Computed values

CoAuS2 (P2/c) by r2SCAN → electron density of states mass 0.25 m_e, effective density of conduction states at 300 K 3.2e+18 per cm³, distance to the next conduction band 0.26 eV, hole mass 0.32 m_e, hole density of states mass 1.4 m_e, effective density of valence states at 300 K 4.3e+19 per cm³
TiIr2Ga2 (Pmmn) by r2SCAN → absorption of a small sphere in water (400 to 700 nm) 11 μm²/μm³, absorption of a small sphere in water (700 to 1350 nm) 4.9 μm²/μm³